Formula & Symmetry & Functional & Remark & Result \\
\hline
NbCoB4 & P6/mmm & DFT (r2SCAN) & - & imaginary dielectric function ε2 (interband only) at 3 eV 16; imaginary dielectric function ε2 (interband only) at 5 eV 8.4 \\
Fe2GaAl & I4/mmm & DFT (r2SCAN) & elastically unstable & elastic stiffness constant C11 270 GPa; elastic stiffness constant C12 0.1 GPa; elastic stiffness constant C13 83.9 GPa; elastic stiffness constant C33 286 GPa; elastic stiffness constant C44 92.5 GPa; elastic stiffness constant C66 -18.0 GPa \\